{"compound": "amorphous ZrSiO4", "system": "interstitial O, mean over sites", "method": "HSE", "remark": "this method failed its lab check; a learned potential made the glass", "effective correlation energy U (charge 0) [eV]": 1.44, "effective correlation energy U (charge -1) [eV]": -1.19}
{"compound": "amorphous Ta2O5", "system": "Au on Ta's site, mean over sites", "method": "HSE", "remark": "this method failed its lab check; a learned potential made the glass; only 3 of 6 sites gave a value", "effective correlation energy U (charge -2) [eV]": 1.60}
{"compound": "amorphous aluminum-hafnium-oxygen (25 at.% Al, 12.5 at.% Hf and 62.5 at.% O)", "system": "B_i, mean over sites", "method": "HSE", "remark": "this method failed its lab check; a learned potential made the glass", "effective correlation energy U (charge +2) [eV]": -1.10}
{"compound": "amorphous lanthanum-silicon-oxygen (18.2 at.% La, 18.2 at.% Si and 63.6 at.% O)", "system": "S_O, mean over sites", "method": "HSE", "remark": "this method failed its lab check; a learned potential made the glass", "effective correlation energy U (charge +1) [eV]": -1.10, "effective correlation energy U (charge 0) [eV]": 4.17}
{"compound": "amorphous indium-oxygen (40 at.% In and 60 at.% O)", "system": "Se_In, mean over sites", "method": "HSE", "remark": "this method failed its lab check; a learned potential made the glass", "effective correlation energy U (charge +2) [eV]": -1.10, "effective correlation energy U (charge +1) [eV]": 2.74}
{"compound": "amorphous hafnium-silicon-nitrogen-oxygen (18.2 at.% Hf, 18.2 at.% Si, 18.2 at.% N and 45.5 at.% O)", "system": "F_N, mean over sites", "method": "HSE", "remark": "this method failed its lab check in oxides; a learned potential made the glass; only 3 of 6 sites gave a value", "effective correlation energy U (charge +1) [eV]": -0.47}
{"compound": "amorphous niobium-oxygen (28.6 at.% Nb and 71.4 at.% O)", "system": "Cl_O, mean over sites", "method": "HSE", "remark": "this method failed its lab check; a learned potential made the glass", "effective correlation energy U (charge 0) [eV]": 0.16}